| Crystal | Symmetry | Functional | Result |
|---|---|---|---|
| ordered Al0.5In0.5Br3 | C2, monoclinic | PET-OMat-S+D3(BJ) (machine-learned potential) | volume of the unit cell 470.6 Å³; number of atoms in the cell 16 |
| zirconium monotelluride (ZrTe) | Fm-3m, cubic | PBEsol | volume of the unit cell 195.0 Å³; number of atoms in the cell 8; volume per atom 24.38 Å³ |
| Pb4MgS4Se | R-3m | HSE06 | volume of the unit cell (hexagonal axes, 30 atoms) 757.6 Å³; volume per atom 25.25 Å³ |
| CeS2Br2 | C2/m | r2SCAN+rVV10 | volume of the unit cell 598.6 Å³; number of formula units Z 4 |
| güggenite (Cu2MgO3) | - | r2SCAN+rVV10 | volume of the unit cell 117.6 Å³; number of formula units Z 2; volume per atom 9.800 Å³ |
| CuHFCl | R3m | r2SCAN+D4 | volume of the unit cell (hexagonal axes, Z = 3) 202.8 Å³ |
| LiNbOsSn | F-43m, cubic | r2SCAN | volume of the unit cell 253.5 Å³; number of atoms in the cell 16 |
| molybdenum monophosphide (MoP) | P63/mmc, hexagonal | PET-OMat-S (machine-learned potential) | volume of the unit cell 116.1 Å³; number of atoms in the cell 8 |